First-principles data

Compound  Symmetry  Method  Result
triclinic LuSc5IrO12  P1  PBEsol  cell volume (19 atoms) 216.8 Å³
tetragonal Co2PtTiSi2  P-4m2  PBEsol  conventional cell volume 84.49 Å³; number of atoms in the cell 6
tetragonal Fe6Co3Pd  P4/mmm  r2SCAN  conventional cell volume 120.3 Å³; number of atoms in the cell 10; volume per atom 12.03 Å³
tetragonal GaAl4P5  I-4m2  r2SCAN  cell volume 408.8 Å³; number of formula units Z 2
monoclinic Cu2ZnGeTe2S2  C2  r²SCAN+rVV10  cell volume V (16 atoms) 355.4 Å³; volume per atom 22.21 Å³
orthorhombic AuSbS2  Pnma  SevenNet-0+D3(BJ) (machine-learned potential)  conventional cell volume 369.8 Å³; number of atoms in the cell 16
tetragonal Zn2SSe  P-4m2  PBEsol  unit cell volume 83.14 Å³; number of formula units Z 1; volume per atom 20.78 Å³
monoclinic AgInZrF8  Cc  r2SCAN  conventional cell volume (44 atoms) 599.7 Å³
TaPdZn2  P4/mmm  r2SCAN  unit-cell volume 59.35 Å³; number of formula units Z 1
tetragonal InLiO  P4/mmm  MACE-MPA-0 (machine-learned potential)  unit cell volume (Z = 1) 40.77 Å³; volume per atom 13.59 Å³
hexagonal La3CoAl3Si2  P-62m  LDA  cell volume 183.2 Å³; number of formula units Z 1; volume per atom 20.36 Å³
monoclinic MgPbSn2Te4  P2/m  BEEF-vdW  cell volume V 265.1 Å³; number of atoms in the cell 8; volume per atom 33.13 Å³